| Formula | Space group | Method | Result |
|---|---|---|---|
| NiV2 | Fmmm, orthorhombic | HSEsol | unit cell volume 140.0 Å³; number of formula units Z 4 |
| CuAg | P4/mmm, tetragonal | OFR2 | volume of the conventional unit cell (Z = 1) 28.25 Å³ |
| GeSiCSn | Pmm2, orthorhombic | PET-OMAD-S (machine-learned potential) | unit cell volume (Z = 1) 72.54 Å³ |
| MoKRbCl4Br2 | C2, monoclinic | HSE06 | cell volume V 557.3 Å³; number of formula units Z 2 |
| Sr3HfO5 | Pnma | r2SCAN | conventional cell volume (36 atoms) 573.5 Å³ |
| W2NbTaSe7Te | Cm, monoclinic | LDA | cell volume 494.8 Å³; number of formula units Z 2 |
| cubic barium zirconate | Pm-3m, cubic | r2SCAN | unit cell volume (5 atoms) 74.36 Å³ |
| LaCuOS | Cmme | vdW-DF2 | unit cell volume (16 atoms) 317.5 Å³ |